crystal  space group  theory  result
orthorhombic La2Ti2O7  Cmc2_1, orthorhombic  r2SCAN shifted to the HSE06 gap  a-axis refractive index at 589 nm 2.25; refractive index along the b axis at 589 nm 2.21; n (E ∥ c, λ = 589 nm) 2.24
C14H21NO3Si  P-1, triclinic  r2SCAN+rVV10 shifted to the HSE06 gap  refractive index at 589 nm at 44° to the c axis 1.56; real part of the refractive index at 589 nm with the electric field 23° off the a axis 1.79; refractive index at 589 nm at 53° to the c axis 1.87
Au1 Ge1 K1 S3  P2_1/c, monoclinic  r2SCAN+rVV10 shifted to the HSE06 gap  n (E ∥ c, λ = 589 nm) 2.35; refractive index along the b axis at 589 nm 2.37; refractive index at 589 nm normal to the bc plane 2.62
Hg5 O10 Re2  P2_1/c, monoclinic  r2SCAN+rVV10 shifted to the HSE06 gap  real part of the refractive index at 589 nm with the electric field 38° off the a axis 2.26; refractive index at 589 nm at 46° to the c axis 2.41; refractive index along the b axis at 589 nm 2.59
HfMoO4  I41/amd  r2SCAN+U shifted to the HSE06 gap  n_o(589 nm) 2.47; n (E ∥ c, λ = 589 nm) 2.49
Na1 O6 Os1 Sr3  R-3c, rhombohedral  r2SCAN shifted to the HSE06 gap  n_o(589 nm) 2.14; n (E ∥ c, λ = 589 nm) 2.16
B2 O6 Pb1 Pd1  R-3, rhombohedral  r2SCAN shifted to the HSE06 gap  n_o(589 nm) 2.75; n (E ∥ c, λ = 589 nm) 2.56
N6 Np1 U2  C2/m, monoclinic  r2SCAN shifted to the HSE06 gap  refractive index n for 589 nm light polarised almost normal to the a–b plane 4.34; real part of the refractive index at 589 nm with the electric field 10° off the a axis 4.98; refractive index along the b axis at 589 nm 5.31
Ba3ZnNb2O9  P-3m1  r2SCAN shifted to the HSE06 gap  n_o(589 nm) 2.19; n (E ∥ c, λ = 589 nm) 2.17
Ca1 Cl1 O2 Sb1  Cmcm, orthorhombic  r2SCAN shifted to the HSE06 gap  a-axis refractive index at 589 nm 2.10; refractive index along the b axis at 589 nm 2.00; n (E ∥ c, λ = 589 nm) 2.11
Ba1 Ca1 Ga4 O8  P-31m, trigonal  r2SCAN shifted to the HSE06 gap  n_o(589 nm) 1.82; n (E ∥ c, λ = 589 nm) 1.80
Lu2 O2 Se1  P-3m1, trigonal  r2SCAN shifted to the HSE06 gap  n_o(589 nm) 2.35; n (E ∥ c, λ = 589 nm) 2.39